Calculated properties

Task: estimate the r2SCAN + spin-orbit coupling result for CaMnSnO$_4$ (Imma).
Answer: magnetocrystalline anisotropy K 0.073 MJ/m³ and magneto-crystalline anisotropy energy E$_{MCA}$ 0.043 meV per magnetic atom

Q: What does r2SCAN + spin-orbit coupling give for LiTl$_2$MnF$_6$ (I4/mmm)?
A: The magnetocrystalline anisotropy K is 0.79 MJ/m³, the magneto-crystalline anisotropy energy E$_{MCA}$ is 0.70 meV per magnetic atom, the anisotropy field is 6.0 T, the magnetic hardness parameter κ is 3.02, the BH_max limit is 22 kJ/m³ and the magnetization due to electron spin is 0.33 T.

Q: What does r2SCAN + spin-orbit coupling give for Ag2NiCr2S6 (C2/m)?
A: The magnetocrystalline anisotropy K is 0.047 MJ/m³ and the magneto-crystalline anisotropy energy E$_{MCA}$ is 0.031 meV per magnetic atom.

Task: estimate the r2SCAN + spin-orbit coupling result for WCo$_3$ (P-6m2).
Answer: magnetocrystalline anisotropy K -6.19 MJ/m³ and magneto-crystalline anisotropy energy E$_{MCA}$ -0.63 meV per magnetic atom

Q: What does r2SCAN + spin-orbit coupling give for Fe$_2$Pt$_6$Au (C2/m)?
A: The magnetocrystalline anisotropy K is 3.05 MJ/m³, the magneto-crystalline anisotropy energy E$_{MCA}$ is 1.3 meV per magnetic atom, the anisotropy field is 10 T, the magnetic hardness parameter κ is 2.65, the BH_max limit is 109 kJ/m³ and the magnetization due to electron spin is 0.74 T.

Q: What does r2SCAN + spin-orbit coupling give for Sc$_4$Co$_3$Pd (P4/mmm)?
A: The magnetocrystalline anisotropy K is -0.062 MJ/m³, the magneto-crystalline anisotropy energy E$_{MCA}$ is -0.017 meV per magnetic atom and the magnetization due to electron spin is 0.12 T.

Q: What does r2SCAN + spin-orbit coupling give for VCoPt (Cmcm)?
A: The magnetocrystalline anisotropy K is 8.26 MJ/m³ and the magneto-crystalline anisotropy energy E$_{MCA}$ is 1.0 meV per magnetic atom.

Task: estimate the r2SCAN + spin-orbit coupling result for SrVSi$_2$O$_6$ (C2/c).
Answer: magnetocrystalline anisotropy K 0.032 MJ/m³ and magneto-crystalline anisotropy energy E$_{MCA}$ 0.024 meV per magnetic atom